[r2SCAN meta-GGA] Ta₂C in Pnma, orthorhombic: E_hull = 10 meV/atom, E_coh = 8.53 eV/atom, total DOS at the Fermi energy = 0.18 per eV per atom, bare electronic specific heat coefficient γ = 1.26 mJ/(mol K²), mass density = 15.02 g/cm³, formation energy per atom including spin-orbit coupling = -0.700 eV/atom [experiment: Ta2C (P-3m1): density = 15.04 g/cm³ (X-ray), formation enthalpy = -48.5 kcal/mol, or -0.701 eV/atom (298 K); Ta2C (hexagonal): cohesive energy = 8.58 eV per atom (atomization energy from thermochemical data at 298 K)]
[r2SCAN meta-GGA] Rh₂ZrGa in I4/mmm, tetragonal: E_hull = 0.0 meV/atom, E_coh = 5.80 eV/atom, total DOS at the Fermi energy = 0.26 per eV per atom, bare electronic specific heat coefficient γ = 2.40 mJ/(mol K²), mass density = 9.82 g/cm³
[r²SCAN+rVV10] VSb in Pmma, orthorhombic: E_hull = 192 meV/atom, E_coh = 3.95 eV/atom, total DOS at the Fermi energy = 0.65 per eV per atom, bare electronic specific heat coefficient γ = 3.04 mJ/(mol K²), mass density = 7.13 g/cm³, formation energy per atom including spin-orbit coupling = -0.083 eV/atom
[r2SCAN meta-GGA] Y₂Mg₂Ru in I4/mmm, tetragonal: E_hull = 0.0 meV/atom, E_coh = 3.84 eV/atom, total DOS at the Fermi energy = 0.47 per eV per atom, bare electronic specific heat coefficient γ = 5.60 mJ/(mol K²), mass density = 4.56 g/cm³